| Formula | Space group | Functional | Result |
|---|---|---|---|
| trigonal ZrSnS4 | #164 | PBE+D3(BJ) | unit cell volume 133.0 Å³; number of formula units Z 1 |
| hexagonal InGaO3 | - | DFT-LDA | unit cell volume (Z = 2) 112.0 Å³ |
| orthorhombic SiS2 | Ibam | r2SCAN+rVV10 | unit cell volume 291.0 Å³; number of formula units Z 4; volume per atom 24.25 Å³ |
| orthorhombic CoRh3Cu4Al8 | #44 | PET-OMat-S (machine-learned potential) | unit cell volume (32 atoms) 425.4 Å³ |
| Rb2MoOBr5 | I4mm | mBEEF | unit cell volume 600.8 Å³; number of formula units Z 2 |
| orthorhombic NiIrSi | #62 | r2SCAN meta-GGA | unit cell volume (Z = 4) 144.7 Å³ |
| TaNb6WC4 | P3m1 | DFT (PBEsol) | unit cell volume 163.1 Å³; number of atoms in the cell 12 |
| orthorhombic ordered Hf0.5Zr0.5Ge2 | #38 | DFT (PBEsol) | unit cell volume (12 atoms) 211.0 Å³ |
| triclinic Sr3Te4O11 | #2 | r2SCAN meta-GGA | unit cell volume (36 atoms) 604.1 Å³ |
| trigonal CaMn2PAs | #156 | r2SCAN+rVV10 | unit cell volume (Z = 1) 101.6 Å³ |
| BAlAs2 | Pmn21 | DFT (PBE) | unit cell volume 146.4 Å³; number of atoms in the cell 8 |
| GdPd3 | Pm-3m | r2SCAN meta-GGA | unit cell volume (4 atoms) 69.68 Å³ |